## BaHg2ZnF8 in P2/m
r2SCAN shifted to the HSE06 gap results
refractive index at long wavelengths: 1.63
electronic permittivity: 2.66
refractive index at 589 nm: 1.65
birefringence at long wavelengths: 0.053
birefringence at 589 nm: 0.058
Abbe number: 41

## SrZr3N4 in R-3m
DFT (r2SCAN) results
mean Bader basin volume (Sr): 15.9 Å³
mean Bader basin volume (Zr): 11.4 Å³
mean Bader basin volume (N): 13.9 Å³

## W4Mn3 in P6/mmm
DFT (r2SCAN) results
field gradient Vzz (Mn): -2.87 ×10²¹ V/m²
field gradient's asymmetry (Mn): 0.05
quadrupole coupling size (Mn): 22.9 MHz
highest NQR line (Mn): 6.86 MHz

## MoNiAs2 in P6_3/mmc
DFT (r2SCAN) results
nearest neighbours (Ni–As): 2.40 Å
nearest neighbours (Mo–As): 2.56 Å